DFT results

SrIr3Si2 (space group P6/mmm) by r2SCAN → Fermi-level density of states 0.32 per eV per atom